r²SCAN predicts that trigonal Li3YSb2 (P-3m1, trigonal) has a conventional cell volume of 128.5 Å³ and a number of formula units Z of 1.
r²SCAN gives orthorhombic Ba3SiCl2 (Immm, orthorhombic) a conventional cell volume (Z = 2) of 436.3 Å³.